First-principles data

Cu₂MgSiTeSe₃ (space group Cm) by r²SCAN → heat capacity at constant volume (50 K) 67.2 J/(mol K), heat capacity at constant volume (100 K) 125.6 J/(mol K), heat capacity at constant volume (200 K) 171.2 J/(mol K), heat capacity at constant volume (298 K) 185.6 J/(mol K), heat capacity at constant volume (600 K) 196.0 J/(mol K), heat capacity at constant volume (1000 K) 198.4 J/(mol K)